compound	symmetry	system	theory	remark	ΔHf [eV atom⁻¹]	expt.
Li2ZnZrO4	I-4m2	-	r²SCAN	-	-2.58	-
La2Mg3Cd	P63/mmc	-	r²SCAN	-	-0.22	-
Ga2SiAsSe2	P3m1	-	r²SCAN+rVV10	-	-0.48	-
Sc2HfSe4	Cmmm	-	GGA-PBEsol	-	-1.60	-
K2Pd3Se4	Fmmm	no spin	r²SCAN+rVV10	-	-0.78	-
V4RhPtB4	Pmmm	-	r²SCAN	-	-0.71	-
SrNiO3	P63mc	-	r²SCAN+U	-	-1.85	-
Li5CuO3	Immm	-	r²SCANh	-	-1.69	-
LuMoCS	P63mc	-	GGA-PBE	-	-0.71	-
alpha-HC(NH2)2SnI3	Amm2	-	r²SCAN+rVV10	-	-0.37	-
Cr2TiO5	C2/c	-	r²SCAN	-	-2.72	-
Li3Si	Pm-3m	-	AM05	-	-0.06	-
V6O13	Cm	-	r²SCAN	-	-2.56	V6O13 (C2/m): formation enthalpy -1062 kcal/mol (298 K)
PbGeAs2	Cm	2D slab, 1 ML	LDA	doubtful: it includes the strain energy of another functional's geometry	0.25	-
ZrIrBe	Pnma	-	r²SCAN	-	-0.79	-
RbSc2HTe2	P4/mmm	-	r²SCAN+rVV10	-	-1.16	-